Crystal & Symmetry & Theory & Result \\
\hline
NiH & Fm-3m & PBEsol & volume 6.2 Å³/atom \\
Au2GaScSi & I4mm, No. 107 & r²SCAN & density 9.87 g/cm³; energy above competing phases 141 meV/atom; cohesive energy 4.11 eV/atom; states at Fermi level 0.32 per eV per atom \\